## AgK2GeBr5 in Cmc2_1, orthorhombic
r2SCAN+rVV10 results
hole mass (along a): 1.3 m_e
hole mass (along c): 1.4 m_e

## RhRb6F12 in P-1, triclinic
HSE06 results
sizes of the largest moments within atomic spheres (Rh): 0.61 μB
sizes of the largest moments within atomic spheres (F): 0.48 μB

## AlGeO3 in P-31m, trigonal, p-type carriers
HSE06+SOC results
Seebeck coefficient at 600 K (doping 1e+18 per cm³): 583 μV/K
Seebeck coefficient at 600 K (doping 1e+19 per cm³): 386 μV/K
Seebeck coefficient at 600 K (doping 1e+20 per cm³): 203 μV/K
Seebeck coefficient at 600 K (doping 1e+21 per cm³): 101 μV/K

## LaGeBO5 in P31
r2SCAN results
isochoric specific heat at 298 K: 0.439 J/(g K)

## Y4Fe3B6 in C2/m, neutral Y vacancy, site 4i at 0.44 0 0.23, Y-rich
r2SCAN results
unrelaxed formation energy: 3.05 eV
change of net moment: 0.1 μB

## ZrNa2Te3 in C2/m, monoclinic
r2SCAN+rVV10 results
shear modulus: 19 GPa
Young's modulus: 48 GPa

## SrPbSn2O6 in R3, +0.8% uniaxial strain along [0001]
r2SCAN results
energy relative to the unstrained cell: 0.196 meV/atom
uniaxial stress, positive in tension: 0.513 GPa

## K3Zr(SO4)F5·H2O in P21/c
r2SCAN results
electron mass (at 13° from the normal to the bc plane): 27 m_e

## Ag3O in P-31m
r2SCAN results
rms displacement along one axis at 298 K (Ag): 0.105 Å
rms displacement along one axis at 298 K (O): 0.108 Å

## SnAuBa in P6_3/mmc, hexagonal
OFR2 results
density of states within about 0.2 eV of the Fermi level: 0.972 states/eV per atom

## Ga2Y2S in C2/m, monoclinic
BEEF-vdW results
calculated band gap: 0.0 eV

## BiSrBa2O6 in P2_1/c, monoclinic
r2SCAN results
magnetic moment: 0.1 μB per atom

## Ta3BiO9 in P2_1/m, monoclinic
r2SCAN results
mean Bader basin volume (Bi): 16.9 Å³
mean Bader basin volume (Ta): 9.1 Å³
mean Bader basin volume (O): 13.7 Å³

## ThNH in Pnma
r2SCAN results
density: 9.51 g/cm³
cohesive energy: 5.74 eV/atom

## InGa7Se6S2 in P3m1, +1% uniaxial strain along [11-20]
MACE-MPA-0+D3(BJ) (machine-learned potential) results
lowest optical phonon at the zone centre (negative if imaginary): 10.60 cm⁻¹

## MnNb2 in I4/mmm, tetragonal
HSE06 results
elastic Debye temperature: 451.3 K

## W2Rh9Zn in P4/mmm
r2SCAN results
electrons per atom (filled shells, W 5d): 4.7
band centre from the Fermi level (filled shells, W 5d): -3.63 eV
electrons per atom (filled shells, Rh 4d): 8.2
band centre from the Fermi level (filled shells, Rh 4d): -3.07 eV
electrons per atom (filled shells, Zn 3d): 10
band centre from the Fermi level (filled shells, Zn 3d): -7.00 eV

## AuNiMg2 in P4/mmm, tetragonal
r2SCAN results
plasma frequency: 6.87 eV
rms Fermi velocity: 8.24 ×10⁵ m/s
resistivity times mean free path: 8.82 ×10⁻¹⁶ Ω m²
lowest plasma frequency: 6.80 eV
highest plasma frequency: 6.91 eV
resistivity times mean free path along best axis: 8.47 ×10⁻¹⁶ Ω m²

## Fe2La3O3P2 in I4/mmm, tetragonal, applied [100]–[001] shear of +1.5%
r2SCAN results
density of states within about 0.2 eV of the Fermi level: 0.355 states/eV per atom
energy relative to the unstrained cell: 0.682 meV/atom
shear stress: 0.961 GPa

## ordered ZnTe0.8Se0.2 in P3m1, trigonal
HSE06+SOC results
undoped Seebeck coefficient (a, 600 K): -316 μV/K
undoped Seebeck coefficient (a, 900 K): -270 μV/K

## ordered Mg0.2Cd0.2Zn0.6S in R3m, rhombohedral, +2% (0001) biaxial strain, out-of-plane dimension fixed
r2SCAN results
lowest optical phonon at the zone centre (negative if imaginary): 37.32 cm⁻¹
mean electronic relative permittivity: 5.076
long-wavelength refractive index (mean over directions): 2.253
birefringence (extraordinary less ordinary index): -0.029

## In2CdNa3O6 in C2/m, monoclinic
HSE06 results
calculated least direct gap: 0.65 eV

## dibarium trisilicate in P2_1, monoclinic, oxygen vacancy, Wyckoff site 2a, (x, y, z) = (0.5, 0.36, 0.71), atomic chemical potentials minimizing the defect formation energy
r2SCAN with HSE06 band edges results
remark: further charges may be stable
formation energy with Fermi level in mid gap: 0.85 eV

## CaV2O6 in C2/m, +2.4% biaxial strain in the (001) plane, other dimensions held
vdW-DF2 results
calculated band gap: 2.7 eV